First-principles data

NiPtCu [I4mm] was studied in r2SCAN, where its states at the Fermi level per eV per atom of its element (Ni 3d) equals 1.62, its states at the Fermi level per eV per atom of its element (Pt 5d) equals 0.65 and its states at the Fermi level per eV per atom of its element (Cu 3d) equals 0.24.
Within r2SCAN, La2PtZn3Ge4 [P-4m2] is found to have a states at the Fermi level per eV per atom of its element (La 5d) of 0.40, a states at the Fermi level per eV per atom of its element (La 4f) of 0.10, a states at the Fermi level per eV per atom of its element (Pt 5d) of 0.27, a states at the Fermi level per eV per atom of its element (Zn 3d) of 0.015, a states at the Fermi level per eV per atom of its element (Ge 4s) of 0.044 and a states at the Fermi level per eV per atom of its element (Ge 4p) of 0.33.
Fe5Co2 [I4/mmm] was studied in r2SCAN, where its states at the Fermi level per eV per atom of its element (Fe 3d) equals 0.32 and its states at the Fermi level per eV per atom of its element (Co 3d) equals 0.13.
Co5Zn2GeB2 [P4/mbm] was studied in r2SCAN, where its states at the Fermi level per eV per atom of its element (Co 3d) equals 0.33, its states at the Fermi level per eV per atom of its element (Zn 3d) equals 0.008, its states at the Fermi level per eV per atom of its element (Ge 4s) equals 0.002, its states at the Fermi level per eV per atom of its element (Ge 4p) equals 0.084 and its states at the Fermi level per eV per atom of its element (B 2p) equals 0.061.
Within r2SCAN, Mo4ZnAlC2 [P-6m2] is found to have a states at the Fermi level per eV per atom of its element (Mo 4d) of 0.76, a states at the Fermi level per eV per atom of its element (Zn 3d) of 0.013, a states at the Fermi level per eV per atom of its element (Al 3p) of 0.097 and a states at the Fermi level per eV per atom of its element (C 2p) of 0.049.
Mg8AgIn2 [P4/mmm] was studied in r2SCAN, where its states at the Fermi level per eV per atom of its element (Ag 4d) equals 0.027, its states at the Fermi level per eV per atom of its element (In 5s) equals 0.048 and its states at the Fermi level per eV per atom of its element (In 5p) equals 0.57.
Within r2SCAN+rVV10, La3CSe2 [Fddd] is found to have a states at the Fermi level per eV per atom of its element (La 5d) of 0.49, a states at the Fermi level per eV per atom of its element (La 4f) of 0.063, a states at the Fermi level per eV per atom of its element (C 2p) of 0.090 and a states at the Fermi level per eV per atom of its element (Se 4p) of 0.046.
Zr2Cu2SnSiAs2 [P-4m2] was studied in r2SCAN, where its states at the Fermi level per eV per atom of its element (As 4p) equals 0.077.
Within r2SCAN, HfNi2Ir [P4/mmm] is found to have a states at the Fermi level per eV per atom of its element (Hf 5d) of 0.14, a states at the Fermi level per eV per atom of its element (Ni 3d) of 0.86 and a states at the Fermi level per eV per atom of its element (Ir 5d) of 0.55.
YRh5As2 [Immm] was studied in r2SCAN, where its states at the Fermi level per eV per atom of its element (Y 4d) equals 0.50, its states at the Fermi level per eV per atom of its element (Rh 4d) equals 0.72, its states at the Fermi level per eV per atom of its element (As 4s) equals 0.055 and its states at the Fermi level per eV per atom of its element (As 4p) equals 0.24.
ScTaNb2C4 [P2/m] was studied in r2SCAN, where its states at the Fermi level per eV per atom of its element (Sc 3d) equals 0.18, its states at the Fermi level per eV per atom of its element (Ta 5d) equals 0.33, its states at the Fermi level per eV per atom of its element (Nb 4d) equals 0.53 and its states at the Fermi level per eV per atom of its element (C 2p) equals 0.16.
AgMn5I12 [C2/m] was studied in r2SCAN+U+rVV10, where its states at the Fermi level per eV per atom of its element (Ag 4d) equals 0.74, its states at the Fermi level per eV per atom of its element (Mn 3d) equals 0.037 and its states at the Fermi level per eV per atom of its element (I 5p) equals 0.38.
Within r2SCAN+rVV10, Ca2ScZrBi4 [P2/m] is found to have a states at the Fermi level per eV per atom of its element (Ca 3d) of 0.13, a states at the Fermi level per eV per atom of its element (Sc 3d) of 0.19, a states at the Fermi level per eV per atom of its element (Zr 4d) of 0.26, a states at the Fermi level per eV per atom of its element (Bi 6s) of 0.003 and a states at the Fermi level per eV per atom of its element (Bi 6p) of 0.33.
Within r2SCAN, Hf3Co4Si4 [Immm] is found to have a states at the Fermi level per eV per atom of its element (Hf 5d) of 0.42, a states at the Fermi level per eV per atom of its element (Co 3d) of 0.66 and a states at the Fermi level per eV per atom of its element (Si 3p) of 0.16.
Ni14SnSb [P4/mmm] was studied in r2SCAN, where its states at the Fermi level per eV per atom of its element (Ni 3d) equals 0.97, its states at the Fermi level per eV per atom of its element (Sn 5s) equals 0.086, its states at the Fermi level per eV per atom of its element (Sn 5p) equals 0.22, its states at the Fermi level per eV per atom of its element (Sb 5s) equals 0.081 and its states at the Fermi level per eV per atom of its element (Sb 5p) equals 0.22.
Within r2SCAN+rVV10, BaZnBi3 [Pmn21] is found to have a states at the Fermi level per eV per atom of its element (Ba 5d) of 0.28, a states at the Fermi level per eV per atom of its element (Zn 3d) of 0.008, a states at the Fermi level per eV per atom of its element (Bi 6s) of 0.022 and a states at the Fermi level per eV per atom of its element (Bi 6p) of 0.40.
Within r2SCAN, Y3Mg3RhPtCu [P-6] is found to have a states at the Fermi level per eV per atom of its element (Y 4d) of 1.28, a states at the Fermi level per eV per atom of its element (Rh 4d) of 0.37, a states at the Fermi level per eV per atom of its element (Pt 5d) of 0.15 and a states at the Fermi level per eV per atom of its element (Cu 3d) of 0.097.
Within r2SCAN, Y2Cu5Zn5 [Pmmm] is found to have a states at the Fermi level per eV per atom of its element (Y 4d) of 1.25, a states at the Fermi level per eV per atom of its element (Cu 3d) of 0.11 and a states at the Fermi level per eV per atom of its element (Zn 3d) of 0.012.
La2Mg4FeRh [Amm2] was studied in r2SCAN, where its states at the Fermi level per eV per atom of its element (La 5d) equals 0.85, its states at the Fermi level per eV per atom of its element (La 4f) equals 0.091, its states at the Fermi level per eV per atom of its element (Fe 3d) equals 0.92 and its states at the Fermi level per eV per atom of its element (Rh 4d) equals 0.34.
La6ZnAl3 [P21/m] was studied in r2SCAN, where its states at the Fermi level per eV per atom of its element (La 5d) equals 0.92, its states at the Fermi level per eV per atom of its element (La 4f) equals 0.10, its states at the Fermi level per eV per atom of its element (Zn 3d) equals 0.016 and its states at the Fermi level per eV per atom of its element (Al 3p) equals 0.34.
Hf2Ni [C2/m] was studied in r2SCAN, where its states at the Fermi level per eV per atom of its element (Hf 5d) equals 0.85 and its states at the Fermi level per eV per atom of its element (Ni 3d) equals 0.39.
La4CoIn12 [Im-3m] was studied in r2SCAN, where its states at the Fermi level per eV per atom of its element (La 5d) equals 0.44, its states at the Fermi level per eV per atom of its element (La 4f) equals 0.10, its states at the Fermi level per eV per atom of its element (Co 3d) equals 1.27, its states at the Fermi level per eV per atom of its element (In 5s) equals 0.062 and its states at the Fermi level per eV per atom of its element (In 5p) equals 0.21.
Sr3Ga2Si3 [Cmcm] was studied in r2SCAN, where its states at the Fermi level per eV per atom of its element (Sr 4d) equals 0.47, its states at the Fermi level per eV per atom of its element (Ga 4s) equals 0.049, its states at the Fermi level per eV per atom of its element (Ga 4p) equals 0.33 and its states at the Fermi level per eV per atom of its element (Si 3p) equals 0.36.
ScCo3Ge2 [P6/mmm] was studied in r2SCAN, where its states at the Fermi level per eV per atom of its element (Sc 3d) equals 0.34, its states at the Fermi level per eV per atom of its element (Co 3d) equals 0.58, its states at the Fermi level per eV per atom of its element (Ge 4s) equals 0.019 and its states at the Fermi level per eV per atom of its element (Ge 4p) equals 0.19.
Within r2SCAN, LaZn2As2 [P-3m1] is found to have a states at the Fermi level per eV per atom of its element (La 5d) of 0.86, a states at the Fermi level per eV per atom of its element (La 4f) of 0.13, a states at the Fermi level per eV per atom of its element (Zn 3d) of 0.009, a states at the Fermi level per eV per atom of its element (As 4s) of 0.020 and a states at the Fermi level per eV per atom of its element (As 4p) of 0.15.
Within r2SCAN+rVV10, BiIn2S4 [Imma] is found to have a states at the Fermi level per eV per atom of its element (Bi 6s) of 0.003, a states at the Fermi level per eV per atom of its element (Bi 6p) of 0.11, a states at the Fermi level per eV per atom of its element (In 5s) of 0.32, a states at the Fermi level per eV per atom of its element (In 5p) of 0.12 and a states at the Fermi level per eV per atom of its element (S 3p) of 0.12.
LaHfZn2 [P4/mmm] was studied in r2SCAN, where its states at the Fermi level per eV per atom of its element (La 5d) equals 1.24, its states at the Fermi level per eV per atom of its element (La 4f) equals 0.14, its states at the Fermi level per eV per atom of its element (Hf 5d) equals 0.85 and its states at the Fermi level per eV per atom of its element (Zn 3d) equals 0.013.
Within r2SCAN, Ba2InGa4Sn3 [P-4m2] is found to have a states at the Fermi level per eV per atom of its element (Sn 5p) of 0.17.
Within r2SCAN+rVV10, CsK2CeBr8 [P2/m] is found to have a states at the Fermi level per eV per atom of its element (Ce 5d) of 0.00, a states at the Fermi level per eV per atom of its element (Ce 4f) of 1.65 and a states at the Fermi level per eV per atom of its element (Br 4p) of 0.002.
Mg2RhAu6 [C2/m] was studied in r2SCAN, where its states at the Fermi level per eV per atom of its element (Rh 4d) equals 0.87 and its states at the Fermi level per eV per atom of its element (Au 5d) equals 0.082.
Within r2SCAN, Ba2PdAu3Zn4 [P-4m2] is found to have a states at the Fermi level per eV per atom of its element (Ba 5d) of 0.71, a states at the Fermi level per eV per atom of its element (Pd 4d) of 0.17, a states at the Fermi level per eV per atom of its element (Au 5d) of 0.061 and a states at the Fermi level per eV per atom of its element (Zn 3d) of 0.005.
Within r2SCAN+U, bismuth manganite (BiMnO3) [Cc] is found to have a states at the Fermi level per eV per atom of its element (Bi 6s) of 0.002, a states at the Fermi level per eV per atom of its element (Bi 6p) of 0.006, a states at the Fermi level per eV per atom of its element (Mn 3d) of 0.17 and a states at the Fermi level per eV per atom of its element (O 2p) of 0.054.